DFT results

Crystal; Symmetry; Case; Method; Remark; Result
MgYRu; Cmcm; -; DFT-PBEsol; -; density of states within about 0.4 eV of the Fermi level 0.940 states/eV per atom
VSn2; Fddd; +1.6% axial strain in the [010] direction; DFT (LDA); -; density of states within about 0.4 eV of the Fermi level 0.698 states/eV per atom
ZrTi4N5; R-3m; -; r2SCAN+D3(BJ)-ATM; -; density of states within about 0.4 eV of the Fermi level 0.386 states/eV per atom
B2 YIr; -; -; DFT-PBEsol; -; "density of states within about 0.4 eV of the Fermi level 0.404 states/eV per atom; elastic constant C11 140.5 GPa; elastic constant C12 146.9 GPa; elastic constant C44 60.69 GPa"
alpha-SnO; P4/nmm; antimony-on-tin substitution (SbSn), sublattice concentration 1/16; DFT (LDA); -; density of states within about 0.4 eV of the Fermi level 0.067 states/eV per atom
Co3NiAl4; Im-3m; -; DFT-PBE; -; "density of states within about 0.4 eV of the Fermi level 0.557 states/eV per atom; largest spin moment on one atom 0.000 μB"
Ba3V2O7; I4/mmm; -; DFT-PBE; doubtful; "density of states within about 0.4 eV of the Fermi level 0.339 states/eV per atom; spin polarisation near the Fermi level 72.78 %"
AlB2-type TaB2; -; -; RPBE; -; density of states within about 0.4 eV of the Fermi level 0.320 states/eV per atom
Au2PdBi; P4/mmm; -; DFT-PBE; -; density of states within about 0.4 eV of the Fermi level 0.388 states/eV per atom
Be; P6_3/mmc; -; DFT-PBE; -; density of states within about 0.4 eV of the Fermi level 0.070 states/eV per atom
HfZr2TiN4; P2/m; tungsten-on-zirconium substitution (WZr) (site 2 of 2), with 12.5% tungsten, at +1.2% equibiaxial strain parallel to the (001) plane ({0001} in the hexagonal setting); DFT-PBEsol; -; density of states within about 0.4 eV of the Fermi level 0.380 states/eV per atom
NiAl3; Pnma; -; optB88-vdW; -; density of states within about 0.4 eV of the Fermi level 0.279 states/eV per atom
TiN; -; -; DFT-PBE; -; density of states within about 0.4 eV of the Fermi level 0.418 states/eV per atom
CoCuGaAs; Pmn21; -; DFT-PBEsol; -; density of states within about 0.4 eV of the Fermi level 0.451 states/eV per atom
Hf2ZrCN2; I4/mmm; neutral zirconium monovacancy (VZr), 30 atoms per supercell; DFT (r2SCAN); -; density of states within about 0.4 eV of the Fermi level 0.220 states/eV per atom
rock-salt TiC; Fm-3m; -; DFT (r2SCAN); -; density of states within about 0.4 eV of the Fermi level 0.131 states/eV per atom